Computed values

Compound & Space group & Theory & Calculated absorption edge offset above Eg [eV] & Photon energy at which the direct absorption coefficient reaches 10 μm⁻¹ [eV] & α_direct at λ = 589 nm [per μm] & Limiting efficiency of a 0.5-micrometre-thick solar cell based on the direct absorption spectrum [%] \\
\hline
Sr2Zn2AsP2 & C2/m & r²SCAN shifted to the HSE06 gap & 0.36 & 2.03 & 11 & 15.1 \\
Rb2TlNiF6 & R-3 & r²SCAN+U shifted to the HSE06 gap & 0.71 & 2.33 & 0.00 & 8.9 \\
Cs3Cu3As2 & R-3m & r²SCAN+rVV10 shifted to the HSE06 gap & 0.06 & 2.55 & 1.4 & 19.8 \\
CaEu4F10 & Immm & r²SCAN shifted to the HSE06 gap & 0.92 & 3.63 & 0.00 & 3.2 \\